First-principles data

Crystal & Case & Method & Hole mobility along the highest-mobility axis (full matrix elements) [cm² V⁻¹ s⁻¹] & μ$_p$ in the basal plane of a uniaxial (tetragonal, trigonal or hexagonal) crystal [cm² V⁻¹ s⁻¹] & Mobility of holes in the c direction for tetragonal, trigonal or hexagonal symmetry [cm² V⁻¹ s⁻¹] & p-type weighted mobility μ$_p$(m$_d$*/m$_0$)^(3/2) [cm² V⁻¹ s⁻¹] & Hole transport relaxation time τ$_h$ [fs] & Magnitude of the Seebeck coefficient at a hole concentration of 10¹⁸ cm⁻³ in that model [μV K⁻¹] \\
\hline
CdSiP$_2$ chalcopyrite & carriers: holes & PBEsol, with HSE06's band energies & 440 & 250 & 440 & 88 & 82 & 350 \\